We ran r²SCAN with spin–orbit coupling on orthorhombic antiperovskite Ca3OSi (space group Pnma) (remark: The undoped crystal's own electrons and holes change the coefficient by 10 μV/K or more up to 10¹⁸ per cm³ at 600 K and up to 10¹⁹ at 900 K, and the second set's often at heavier doping and lower temperature too. Those values hang on the gap, and on giving electrons and holes the same relaxation time. r2SCAN usually makes a gap too narrow. HSE06 gives these bands a gap of 0.62 eV) and found that its σ/τ (undoped, 600 K) is 0.22 ×10¹⁸ per Ω m s and its σ/τ (undoped, 900 K) is 1.1 ×10¹⁸ per Ω m s.
We ran r²SCAN with spin–orbit coupling on Cu2CdSnSeS3 (space group Cm) (remark: The undoped crystal's own electrons and holes change the coefficient by 10 μV/K or more up to 10¹⁸ per cm³ at 300 K, up to 10¹⁹ at 600 K and up to 10²⁰ at 900 K, and the second set's often at heavier doping and lower temperature too. Those values, of which some even have their sign reversed, hang on the gap, and on giving electrons and holes the same relaxation time. r2SCAN usually makes a gap too narrow. HSE06 gives these bands a gap of 0.97 eV) and found that its intrinsic conductivity normalised by the scattering time τ along the axis of highest σ at 300 K is 0.030 ×10¹⁸ per Ω m s, its intrinsic conductivity normalised by the scattering time τ along the axis of highest σ at 600 K is 0.59 ×10¹⁸ per Ω m s, its intrinsic conductivity normalised by the scattering time τ along the axis of highest σ at 900 K is 1.8 ×10¹⁸ per Ω m s, its second-largest principal value of intrinsic σ/τ at 300 K is 0.023 ×10¹⁸ per Ω m s, its second-largest principal value of intrinsic σ/τ at 600 K is 0.48 ×10¹⁸ per Ω m s and its second-largest principal value of intrinsic σ/τ at 900 K is 1.5 ×10¹⁸ per Ω m s.
When hexagonal Al3BC (space group P63/mmc) is calculated with HSE06 with spin–orbit coupling, the σ/τ (undoped, 600 K) is 0.00066 ×10¹⁸ per Ω m s and the σ/τ (undoped, 900 K) is 0.030 ×10¹⁸ per Ω m s.
We ran r²SCAN with spin–orbit coupling on rhombohedral Bi2O6PdZn (space group R3) (remark: The undoped crystal's own electrons and holes change the coefficient by 10 μV/K or more up to 10¹⁸ per cm³ at 600 K and up to 10¹⁹ at 900 K, and the second set's often at heavier doping and lower temperature too. Those values, of which some even have their sign reversed, hang on the gap, and on giving electrons and holes the same relaxation time. r2SCAN usually makes a gap too narrow. HSE06 gives these bands a gap of 1.74 eV) and found that its σ/τ (undoped, 600 K) is 0.0028 ×10¹⁸ per Ω m s and its σ/τ (undoped, 900 K) is 0.091 ×10¹⁸ per Ω m s.
We ran HSE06 with spin–orbit coupling on orthorhombic CdHgS2 (space group Pmn21) and found that its σ/τ (undoped, 900 K) is 0.0026 ×10¹⁸ per Ω m s.
We ran r²SCAN with spin–orbit coupling on Na2Se2 (space group P63/mmc) (remark: The undoped crystal's own electrons and holes change the coefficient by 10 μV/K or more up to 10¹⁸ per cm³ at 600 K and up to 10¹⁹ at 900 K, and the second set's often at heavier doping and lower temperature too. Those values, of which some even have their sign reversed, hang on the gap, and on giving electrons and holes the same relaxation time. r2SCAN usually makes a gap too narrow. HSE06 gives these bands a gap of 1.27 eV) and found that its intrinsic a-axis conductivity normalised by the relaxation time τ at 600 K is 0.0028 ×10¹⁸ per Ω m s, its intrinsic a-axis conductivity normalised by the relaxation time τ at 900 K is 0.055 ×10¹⁸ per Ω m s, its intrinsic electrical conductivity in the c direction divided by the relaxation time at 600 K is 0.0048 ×10¹⁸ per Ω m s and its intrinsic electrical conductivity in the c direction divided by the relaxation time at 900 K is 0.11 ×10¹⁸ per Ω m s.
When monoclinic BaCuN (space group C2/c) is calculated with HSE06 with spin–orbit coupling, the intrinsic conductivity per relaxation time σ/τ at 300 K along the least conductive axis is 1.9e-05 ×10¹⁸ per Ω m s, the intrinsic conductivity per relaxation time σ/τ at 600 K along the least conductive axis is 0.013 ×10¹⁸ per Ω m s and the intrinsic conductivity per relaxation time σ/τ at 900 K along the least conductive axis is 0.15 ×10¹⁸ per Ω m s.
We ran HSE06 with spin–orbit coupling on InSbSe (space group Cm) and found that its σ/τ (undoped, 900 K) is 0.00065 ×10¹⁸ per Ω m s.
We ran HSE06 with spin–orbit coupling on CuAu-I-type AsGa2Sb and found that its σ/τ (undoped, 300 K) is 6e-05 ×10¹⁸ per Ω m s, its σ/τ (undoped, 600 K) is 0.020 ×10¹⁸ per Ω m s and its σ/τ (undoped, 900 K) is 0.20 ×10¹⁸ per Ω m s.
When monoclinic Ge3Se2Te (space group P21/m) is calculated with HSE06 with spin–orbit coupling, the intrinsic conductivity normalised by the scattering time τ along the axis of highest σ at 300 K is 0.00086 ×10¹⁸ per Ω m s, the intrinsic conductivity normalised by the scattering time τ along the axis of highest σ at 600 K is 0.13 ×10¹⁸ per Ω m s, the intrinsic conductivity normalised by the scattering time τ along the axis of highest σ at 900 K is 0.86 ×10¹⁸ per Ω m s, the second-largest principal value of intrinsic σ/τ at 300 K is 0.00082 ×10¹⁸ per Ω m s, the second-largest principal value of intrinsic σ/τ at 600 K is 0.12 ×10¹⁸ per Ω m s and the second-largest principal value of intrinsic σ/τ at 900 K is 0.79 ×10¹⁸ per Ω m s.
We ran HSE06 with spin–orbit coupling on tetragonal BaFPZn (space group P4/nmm) and found that its σ/τ (undoped, 600 K) is 7.9e-05 ×10¹⁸ per Ω m s and its σ/τ (undoped, 900 K) is 0.0066 ×10¹⁸ per Ω m s.
When K4CdAs2 (space group R-3m) is calculated with HSE06 with spin–orbit coupling, the intrinsic a-axis conductivity normalised by the relaxation time τ at 900 K is 0.0053 ×10¹⁸ per Ω m s and the intrinsic electrical conductivity in the c direction divided by the relaxation time at 900 K is 0.0065 ×10¹⁸ per Ω m s.
We ran r²SCAN with spin–orbit coupling on monoclinic Ag2In2Se3Te (space group C2) (remark: The undoped crystal's own electrons and holes change the coefficient by 10 μV/K or more up to 10¹⁸ per cm³ at 600 K and up to 10¹⁹ at 900 K, and the second set's often at heavier doping and lower temperature too. Those values, of which some even have their sign reversed, hang on the gap, and on giving electrons and holes the same relaxation time. r2SCAN usually makes a gap too narrow. HSE06 gives these bands a gap of 0.85 eV) and found that its intrinsic conductivity normalised by the scattering time τ along the axis of highest σ at 300 K is 0.00077 ×10¹⁸ per Ω m s, its intrinsic conductivity normalised by the scattering time τ along the axis of highest σ at 600 K is 0.085 ×10¹⁸ per Ω m s, its intrinsic conductivity normalised by the scattering time τ along the axis of highest σ at 900 K is 0.52 ×10¹⁸ per Ω m s, its second-largest principal value of intrinsic σ/τ at 300 K is 0.00065 ×10¹⁸ per Ω m s, its second-largest principal value of intrinsic σ/τ at 600 K is 0.076 ×10¹⁸ per Ω m s and its second-largest principal value of intrinsic σ/τ at 900 K is 0.47 ×10¹⁸ per Ω m s.
We ran HSE06 with spin–orbit coupling on InSiP3 (space group Pnma) and found that its intrinsic electrical conductivity in the c direction divided by the relaxation time at 300 K is 0.00013 ×10¹⁸ per Ω m s, its intrinsic electrical conductivity in the c direction divided by the relaxation time at 600 K is 0.051 ×10¹⁸ per Ω m s and its intrinsic electrical conductivity in the c direction divided by the relaxation time at 900 K is 0.50 ×10¹⁸ per Ω m s.
We ran r²SCAN with spin–orbit coupling on hexagonal Mo3Se2Te6W (space group P-6m2) (remark: The undoped crystal's own electrons and holes change the coefficient by 10 μV/K or more up to 10¹⁹ per cm³ at 600 K and up to 10²⁰ at 900 K, and the second set's often at heavier doping and lower temperature too. Those values, of which some even have their sign reversed, hang on the gap, and on giving electrons and holes the same relaxation time. r2SCAN usually makes a gap too narrow) and found that its σ/τ (undoped, 300 K) is 0.00074 ×10¹⁸ per Ω m s, its σ/τ (undoped, 600 K) is 0.11 ×10¹⁸ per Ω m s and its σ/τ (undoped, 900 K) is 0.68 ×10¹⁸ per Ω m s.
We ran HSE06 with spin–orbit coupling on rhombohedral KO3Pd2 (space group R-3m) and found that its intrinsic a-axis conductivity normalised by the relaxation time τ at 900 K is 0.00056 ×10¹⁸ per Ω m s and its intrinsic electrical conductivity in the c direction divided by the relaxation time at 900 K is 4.4e-06 ×10¹⁸ per Ω m s.